Formula; Symmetry; Functional; Result; measured
GdAg7GaV7F48; #8; r2SCAN meta-GGA; "density 3.93 g/cm³; energy above competing phases 26 meV/atom; cohesive energy 4.26 eV/atom"; -
Ga2O; #164; r2SCAN meta-GGA; "density 5.46 g/cm³; cohesive energy 3.48 eV/atom; states at Fermi level 0.156 per eV per atom"; Ga2O (phase not stated): density = 4.77 g/cm³
Ge2Sb2Te3; #166; rev-vdW-DF2; "density 6.43 g/cm³; energy above competing phases 60 meV/atom; states at Fermi level 0.67 per eV per atom"; -
LaRhB; Pbam; r2SCAN meta-GGA; "density 7.82 g/cm³; energy above competing phases 204 meV/atom; cohesive energy 5.73 eV/atom; states at Fermi level 0.55 per eV per atom"; -